DFT results

We ran PBEsol on the calcium lanthanum titanium oxide CaLa₂TiO₆ (R3) and found that its cell volume V (hexagonal axes, 30 atoms) is 403.6 Å³ and its volume per atom is 13.46 Å³. When the strontium iron technetium oxide Sr₃FeTc₂O₉ (P-3m1) is calculated with r2SCAN+U, the conventional cell volume is 183.6 Å³ and the number of formula units Z is 1.